Computed values

SrCa7Mn6Al2O20 (space group P1) | r²SCAN+U shifted to the HSE06 gap | refractive index n (λ → ∞): 2.06 | ion-clamped dielectric constant: 4.23 | n(589 nm): 2.18 | double refraction at long wavelengths: 0.105 | Δn(589 nm): 0.198 | photon energy at which the direct absorption coefficient reaches 1 μm⁻¹: 2.40 eV
MgCr2O2(PO4)2 (space group Fddd) | r²SCAN+U | plasma energy ħω_p: 1.90 eV | Fermi velocity vF (rms): 4.13 ×10⁵ m/s | ρ0λ product: 60.1 ×10⁻¹⁶ Ω m² | minimum plasma frequency: 1.08 eV | largest intraband plasma frequency: 2.61 eV | ρλ along the most favorable axis: 35.3 ×10⁻¹⁶ Ω m²
ordered ZnSe₀.₄Te₀.₆ (space group Imm2) | r²SCAN | direction-averaged hole mass mh (harmonic mean): 0.384 m₀
VO(H2PO2)2·H2O (space group C2/c) | r²SCAN+U+rVV10 | theoretical smallest direct gap: 2.60 eV
La₅In₂(010) surface (space group C2/c) | r²SCAN | surface energy per unit area: 0.77 J/m^2
α-W(110) deposited on cubic Sc₂O₃(110) | r²SCAN+rVV10 | shortest interfacial contact distance: 2.13 Å | interface dipole: 2.40 eV
LaAuIn₃ (space group I4mm) | r²SCAN | bulk modulus K: 72 GPa
SrAlInSnO₆ (space group R3), +1% biaxial strain in the (11-20) plane | r²SCAN | lowest zone-center optical phonon frequency (negative if imaginary): 98.73 cm⁻¹ | mean clamped-ion dielectric constant: 3.197 | isotropically averaged refractive index n(λ → ∞): 1.788
MnRuSn4 (space group I422) | mBEEF (remark: doubtful: it includes the strain energy of another functional's geometry) | energy of mixing ΔE_mix (reference states: MnSn₂ and RuSn₂, both in space group I4/mcm): -50.97 meV per atom
CaMg2S3 (space group Immm) | r²SCAN | direction-averaged hole mass mh (harmonic mean): 0.568 m₀
Co5Mo3 (space group P4/mmm) | MS-B86bl (remark: not the ground state) | magnetic moment: 0.77 μB per atom
Bi₂S₂Se (space group R3m) | rev-vdW-DF2 (remark: doubtful: two programs disagree under rev-vdW-DF2) | electron effective mass: 0.18 m₀
Mg₈IrAg₂ (space group C2/m) | r²SCAN | imaginary dielectric function ε2 (interband only) at 0.5 eV: 98 | imaginary dielectric function ε2 (interband only) at 0.75 eV: 65 | imaginary dielectric function ε2 (interband only) at 1 eV: 40 | imaginary dielectric function ε2 (interband only) at 1.25 eV: 26 | imaginary dielectric function ε2 (interband only) at 1.5 eV: 18 | imaginary dielectric function ε2 (interband only) at 2 eV: 16
C₆H₁₂N₂O₈S₂ (space group P1̄) | r²SCAN+rVV10 | me* (DOS): 6.2 m₀ | effective DOS Nc (T = 300 K): 3.9e+20 per cm³ | energy of the next conduction band above the lowest one: 0.06 eV | mh*: 14 m₀ | valence band DOS mass: 11 m₀ | effective density of states for holes at T = 300 K: 9.2e+20 per cm³
VNi₆Zn (space group P4/mmm) | r²SCAN | magnetic moment: 0.07 μB per atom
ML WS₂ supported on NbSe₂ | r²SCAN+rVV10 | ideal work of separation (unrelaxed): 0.305 J/m^2 | monolayer–substrate separation: 3.366 Å | WF of the contact: 5.788 eV | vacuum level shift on adding the 2D layer: -0.223 eV